Simulation summary

r2SCAN with HSE06 band edges predicts that Mg on Ga's site in CuMg2GaSe4 (I-42m) (in the growth that favours it most) (remark: further charges may be stable) has a ΔEf(q = 0) with the Fermi energy at the VBM of 0.84 eV and a ΔEf(q = -1) with the Fermi energy at the VBM of 1.36 eV.